{"formula": "HfCoAl", "sg": "P-62m, no. 189", "xc": "r2SCAN", "volume of the unit cell (9 atoms) [Å³]": 136.5}